First-principles data

Calculations on Ru4Pt2NiAl7 [P4mm] with PBEsol yield a unit cell volume of 185.6 Å³ and a number of formula units Z of 1. Calculations on InGa5Sb6 [P3m1] with r2SCAN yield a unit cell volume of 358.3 Å³, a number of atoms in the cell of 12 and a volume per atom of 29.86 Å³. Calculations on Ag3Zn [Pm-3m] with PET-OMAD-S (machine-learned potential) yield a conventional cell volume (Z = 1) of 63.53 Å³. Calculations on SrAg3GaSe4 [C2/m] with r2SCAN yield a cell volume V (Z = 4) of 852.8 Å³. With PET-OMat-S (machine-learned potential), we obtain for jacutingaite-type Pd2HgSe3 a volume of the conventional unit cell (Z = 2) of 263.8 Å³. Calculations on Cs3Lu2Cl9 [P-3m1] with PBE yield a unit-cell volume (14 atoms) of 475.3 Å³. Calculations on TiTaNb2N4 [P4mm] with r2SCAN yield a volume of the conventional unit cell (Z = 1) of 83.46 Å³. With AM05, we obtain for rorisite (CaFCl) [P4/nmm] a cell volume (6 atoms) of 102.6 Å³. Calculations on LuScH2O2 [P-4m2] with r2SCAN yield a cell volume (6 atoms) of 63.30 Å³ and a volume per atom of 10.55 Å³. With r2SCAN, we obtain for La2Ni4InSb3 [P-4m2] a unit cell volume (Z = 1) of 200.9 Å³. Calculations on Eu3Cu2P3 [R-3m] with r2SCAN yield a cell volume (hexagonal axes, 24 atoms) of 502.8 Å³. With RPBE, we obtain for Bi2O2Se [I4/mmm] a unit-cell volume (10 atoms) of 197.1 Å³ and a volume per atom of 19.71 Å³. Calculations on CrF3 [R-3c] with BEEF-vdW yield a unit cell volume (hexagonal axes) of 301.4 Å³ and a number of formula units Z of 6. With PBEsol, we obtain for moncheite (PtTe2) a unit cell volume of 72.67 Å³ and a number of atoms in the cell of 3. Calculations on La2AgIn3 [P3m1] with PBEsol yield a unit-cell volume (6 atoms) of 159.8 Å³ and a volume per atom of 26.63 Å³. Calculations on Sc2S2Te [I4/mmm] with SevenNet-l3i5 (machine-learned potential) yield a volume of the unit cell of 231.1 Å³, a number of formula units Z of 2 and a volume per atom of 23.11 Å³. Calculations on Co2Ni4B [P21/c] with r2SCAN yield a conventional cell volume of 550.5 Å³ and a number of atoms in the cell of 56. Calculations on Ga2AlInP3As [Cm] with PET-OMat-S+D3(BJ) (machine-learned potential) yield a volume of the unit cell of 353.5 Å³ and a number of formula units Z of 2. With PBEsol, we obtain for Ca2AgSbS4 [P2/m] a conventional cell volume of 172.9 Å³, a number of atoms in the cell of 8 and a volume per atom of 21.61 Å³. Calculations on AsS2 [P-3m1] with r2SCAN+D3(BJ) yield a conventional cell volume of 59.52 Å³, a number of atoms in the cell of 3 and a volume per atom of 19.84 Å³. With SevenNet-0 (machine-learned potential), we obtain for TiHfNbIr [F-43m] a unit cell volume of 275.0 Å³ and a number of atoms in the cell of 16. Calculations on NbSe5 [Cmcm] with r2SCAN+rVV10 yield a volume of the conventional unit cell of 598.3 Å³ and a number of atoms in the cell of 24. With PBE, we obtain for CuRh3 [Pm-3m] a volume of the unit cell (Z = 1) of 55.12 Å³. Calculations on 1T-TiSSe with optB88-vdW yield a conventional cell volume of 63.25 Å³ and a number of formula units Z of 1.